1. trigonal Ba₃Se₂Te in P-3m1: r2SCAN unit cell volume 234.2 Å³, number of atoms in the cell 6, volume per atom 39.03 Å³
2. rhombohedral Al₅NAs₂P₂ in R3m: rVV10 unit cell volume (hexagonal axes) 596.9 Å³, number of formula units Z 3
3. tetragonal Fe₂As in P4/nmm: PBEsol unit cell volume 73.69 Å³, number of formula units Z 2
4. triclinic Bi₃Sr₄SbO₁₂ in P-1: r2SCAN unit cell volume 302.0 Å³, number of atoms in the cell 20
5. LuCuS2 in P3m1: r2SCANh unit cell volume (Z = 1) 78.08 Å³
6. hexagonal CuBaAs in P6₃/mmc: r2SCAN unit cell volume 150.7 Å³, number of atoms in the cell 6
7. tetragonal InNi₅P in P4/mmm: OFR2 unit cell volume 84.32 Å³, number of formula units Z 1, volume per atom 12.05 Å³
8. tetragonal ErW(CN)₈·4H₂O in P4/nmm: r2SCAN+rVV10 unit cell volume (Z = 2) 828.6 Å³
9. tetragonal Ni₄Ca₂SrBaSi₄ in I4mm: PET-OMat-S (machine-learned potential) unit cell volume 531.0 Å³, number of formula units Z 2
10. Hf4N2AsSb in P-6m2: PBEsol unit cell volume (Z = 1) 125.3 Å³, volume per atom 15.67 Å³
11. hexagonal ScTe in P6₃/mmc: PBEsol unit cell volume 194.8 Å³, number of atoms in the cell 8
12. cubic InNi₄La in F-43m: r2SCAN unit cell volume 363.7 Å³, number of atoms in the cell 24
13. trigonal Sn₂CuAu in P-3m1: PET-MAD-S 1.6 (machine-learned potential) unit cell volume (4 atoms) 82.85 Å³
14. orthorhombic Al₃AgLa₂CaGe₂ in Amm2: MS-PBEl unit cell volume (18 atoms) 409.6 Å³, volume per atom 22.76 Å³
15. V2CoNi in P4/mmm: r2SCAN unit cell volume (Z = 1) 46.40 Å³, volume per atom 11.60 Å³
16. monoclinic NbIrSr₂O₆ in C2/m: r2SCAN unit cell volume 252.2 Å³, number of formula units Z 2
17. tetragonal MgK₂Cl₂I₂ in I4/mmm: r2SCAN+D4 unit cell volume 440.2 Å³, number of formula units Z 2
18. rhombohedral SnPbS₂ in R3m: rev-vdW-DF2 unit cell volume (hexagonal axes, 12 atoms) 379.3 Å³, volume per atom 31.60 Å³
19. monoclinic Ga₄In₃NAs₆ in Cm: r2SCAN unit cell volume 645.2 Å³, number of formula units Z 2
20. V2NiP in I-42m: PBE unit cell volume 389.1 Å³, number of atoms in the cell 32
21. monoclinic TaSe₃ in P2₁/m: r2SCAN+rVV10 unit cell volume (32 atoms) 721.9 Å³
22. BaZn2Sb2 in P-3m1: MACE-MPA-0 (machine-learned potential) unit cell volume (5 atoms) 148.3 Å³
23. Sn5CdSe6 in C2/m: r2SCAN unit cell volume (Z = 2) 641.8 Å³
24. monoclinic LiVO₄H₂ in C2: r2SCAN+rVV10 unit cell volume 167.7 Å³, number of formula units Z 2
25. orthorhombic TmSeF in Pnma: r2SCAN unit cell volume 244.4 Å³, number of formula units Z 4
26. α-Ti in P63/mmc: LDA unit cell volume (2 atoms) 32.26 Å³
27. orthorhombic CaBa₃O₄ in Cmmm: PBEsol unit cell volume 302.9 Å³, number of formula units Z 2
28. tetragonal LaBa₂KF₈ in I4/mmm: r2SCAN unit cell volume (24 atoms) 445.0 Å³
29. cubic BiAgCs₂Br₆ in Fm-3m: r2SCAN-L unit cell volume 1461 Å³, number of atoms in the cell 40
30. monoclinic NbTaC₂ in Cm: PBE unit cell volume 269.2 Å³, number of formula units Z 6
31. trigonal Sn₂Co₂RuMn in P-3m1: PET-OMat-S (machine-learned potential) unit cell volume (Z = 1) 88.66 Å³
32. hexagonal Hg₂Y in P6/mmm: PET-OMat-S (machine-learned potential) unit cell volume (Z = 1) 73.94 Å³, volume per atom 24.65 Å³